Computed values

[r2SCAN meta-GGA] monoclinic Tb₄Ga₂O₉ [P2₁/c]: bulk elastic modulus = 123 GPa
[r²SCAN with HSE06 band edges] monoclinic zinc tungstate, V_O defect, at (x, y, z) = (0.28, 0.39, 0.06), Wyckoff 4g (remark: further charges may be stable): no-phonon line energy for hole trapping by the defect in charge state +1 = 3.17 eV, Franck–Condon relaxation energy on hole trapping by the +1 charge state = 1.21 eV, ⟨ħω⟩ (h⁺ capture, initial q = +1) = 54 meV, lower limit of the Huang-Rhys parameter for hole capture at q = +1 = 22.5, classical barrier for nonradiative hole capture in charge state +1 = 0.79 eV, PL peak position for radiative hole capture by the +1 charge state = 1.96 eV
[r2SCAN meta-GGA] film of NbGa₃ on BP(110): γ_int = 1.76 J/m²
[HSE06 hybrid DFT] 4BS (tetrabasic lead sulfate), Hᵢ defect: transition level ε(+1/-1) measured from the VBM = 2.86 eV, transition level ε(+1/-1) measured down from the CBM = 0.58 eV